tetragonal CuZnS2 (space group P-4m2) by PBE+D3(BJ) -> unit-cell volume 73.15 Å³, number of formula units Z 1, volume per atom 18.29 Å³
Ta2WCN2 (space group Pm) by MS-PBEl -> unit-cell volume (Z = 1) 67.94 Å³